r2SCAN predicts that NiPtAl2 in Fm-3m has a total magnetic moment of 0.00 μB per formula unit. r2SCAN+rVV10 gives Cu2MgSnS4 in I-4 a total magnetic moment of 0.00 μB per formula unit. PBEsol predicts that B2 MnZn (remark: not the ground state) has a total magnetic moment of 2.79 μB per formula unit. r2SCAN gives MgZr2In7 in P4/mmm a total magnetic moment of 0.00 μB per formula unit. r2SCAN predicts that Na3AmF8 in I4/mmm has a total magnetic moment of 4.00 μB per formula unit. PBEsol+SOC predicts that MoSbF6 in R-3 (remark: another spin order may be lower) has a total magnetic moment of 2.99 μB per formula unit. PBE predicts that SrB2OF6 in C2/c has a total magnetic moment of 0.00 μB per formula unit. r2SCAN gives CsNa2Sb in Fm-3m a total magnetic moment of 0.00 μB per formula unit.